Simulation summary

According to r2SCAN+rVV10, a fcc Co(111)/TiSi2(010) (Fddd) junction has a work of separation of 3.69 J/m², a shortest distance across of 2.22 Å and a contact potential of 0.709 eV.
At the r2SCAN+rVV10 level, Bi2TeSe2 [Immm] shows a mean Bader basin volume (Bi) of 24.6 Å³, a mean Bader basin volume (Te) of 46.1 Å³ and a mean Bader basin volume (Se) of 35.3 Å³.
According to r2SCAN, Ra2LaPaO6 [Fm-3m] has an energy above hull of 0.0 meV/atom, a cohesive energy of 6.51 eV/atom, a density of 8.09 g/cm³ and a formation energy with spin-orbit coupling of -3.488 eV/atom.
At the PBEsol level, CdIn2SiO6 [R3] shows a volume of 11.4 Å³/atom.
According to r2SCAN, Mg2Zn3Ge [R-3m] has a volume of 17.1 Å³/atom.
According to r2SCAN, LiPuBi [P63/mmc] has a volume of 25.2 Å³/atom.
At the r2SCAN level, the (001) facet of Sc3Ru2Sn [P4/mmm] (top layer Sn, then Sc and, on the other side, top layer Sc, then Ru) shows a mean surface energy of 1.21 J/m² and a mean tensile surface stress averaged over directions of 3.1 N/m.
According to r2SCAN, Sr2CuO2Cl2 [I4/mmm] (for T = 300 K) has a frequency below which heat is carried (50%) of 81 cm-1 and a frequency below which heat is carried (90%) of 237 cm-1.